Sn2IrMg8 (Immm) by DFT (r2SCAN) -> average Bader charge of Mg 1.47 e, average Bader charge of Ir -5.74 e, average Bader charge of Sn -3.00 e
Ga-III, (100) face, 11.2 Å thick film by PBEsol+D3 (remark: doubtful) -> density of states within about 0.2 eV of the Fermi energy 0.452 states/eV per atom